Simulation summary

When I4/mmm Dy2O2Te(103) on Pnma LaLuO3(100) is calculated with r²SCAN+rVV10, the work of separation is 1.32 J/m², the shortest distance across is 2.17 Å and the interface dipole is 0.59 eV.
When Al<sub>3</sub>CaSi (space group #107) is calculated with DFT (r2SCAN), the states at the Fermi level per eV per atom of its element (Ca 3d) is 0.46, the states at the Fermi level per eV per atom of its element (Al 3p) is 0.24 and the states at the Fermi level per eV per atom of its element (Si 3p) is 0.23.